Computed values

r2SCAN meta-GGA gives TlSeH (Cmc2₁) a conventional cell volume (Z = 4) of 299.8 Å³.
r2SCAN meta-GGA gives Rb2SnI4Cl2 (I4/mmm) a conventional cell volume (Z = 2) of 714.6 Å³ and a volume per atom of 39.70 Å³.
PET-OMat-S (machine-learned potential) predicts that the Hf-Ta-Fe compound HfTa₂Fe (P4/mmm) has a conventional cell volume of 68.71 Å³, a number of atoms in the cell of 4 and a volume per atom of 17.18 Å³.
r2SCAN meta-GGA predicts that TlTeS (P1) has a conventional cell volume of 191.5 Å³ and a number of formula units Z of 2.
AM05+U predicts that Zn3Cd3Se2Te4 (P3m1) has a conventional cell volume of 350.6 Å³ and a number of atoms in the cell of 12.
HSE06 hybrid DFT predicts that hafnium tantalum nitride (Hf₃TaN₄) (P6̄m2) has a conventional cell volume of 90.16 Å³ and a number of formula units Z of 1.
r2SCAN+rVV10 predicts that Si₂SeS (P1) has a conventional cell volume (8 atoms) of 186.7 Å³.
DFT (PBEsol) gives barium zirconium titanium oxide (Ba₂ZrTiO₆) (Amm2) a conventional cell volume of 278.5 Å³ and a number of formula units Z of 2.
DFT (PBEsol) predicts that the Ca-Ni-Sn compound Ca₃Ni₂Sn₇ (Cmmm) has a conventional cell volume of 565.4 Å³ and a number of formula units Z of 2.
BEEF-vdW gives the Ba-Lu compound BaLu₃ (P4/mmm) a conventional cell volume of 139.2 Å³ and a number of atoms in the cell of 4.
r2SCAN meta-GGA gives the Fe-Ni compound Fe₃Ni (Pm3̄n) a conventional cell volume of 93.41 Å³, a number of atoms in the cell of 8 and a volume per atom of 11.68 Å³.
r2SCAN meta-GGA predicts that magnesium sulfide (MgS) (Pm3̄n) has a conventional cell volume (12 atoms) of 333.4 Å³.
SCAN+rVV10 predicts that platinum niobium sulfide (Pt₃Nb₂S₈) (P3̄m1) has a conventional cell volume (Z = 1) of 322.6 Å³ and a volume per atom of 24.82 Å³.
r2SCAN meta-GGA predicts that the Sr-Mg-Sn compound SrMgSn (P6₃mc) has a conventional cell volume of 179.0 Å³ and a number of atoms in the cell of 6.
r2SCAN meta-GGA gives NaBa2ReO6 (Fm-3m) a conventional cell volume of 571.2 Å³ and a number of formula units Z of 4.
r2SCAN meta-GGA gives TiRu3B2 (Pnma) a conventional cell volume of 805.0 Å³ and a number of formula units Z of 12.
r2SCAN meta-GGA gives TlLaSe2 (R-3m) a conventional cell volume (hexagonal axes) of 388.8 Å³ and a number of atoms in the cell of 12.
r2SCAN+rVV10 predicts that KBrF₂ (P4/mmm) has a conventional cell volume of 82.24 Å³ and a number of formula units Z of 1.
HSE06 hybrid DFT gives W (Ibam) a conventional cell volume (12 atoms) of 194.5 Å³.
r2SCAN+rVV10 gives CuHgSeI (Pna2₁) a conventional cell volume (Z = 4) of 441.6 Å³.
r2SCAN meta-GGA gives RbPd2As2 (I4/mmm) a conventional cell volume of 242.1 Å³ and a number of formula units Z of 2.
DFT (PBEsol) gives barium calcium tungsten oxide (BaCaW₂O₈) (I4̄) a conventional cell volume (24 atoms) of 352.1 Å³.
r2SCAN meta-GGA gives Ge7Si (P3m1) a conventional cell volume of 179.7 Å³, a number of atoms in the cell of 8 and a volume per atom of 22.47 Å³.
r2SCAN meta-GGA predicts that samarium platinum germanide (Sm₃Pt₈Ge₃) (C2/m) has a conventional cell volume of 519.4 Å³ and a number of formula units Z of 2.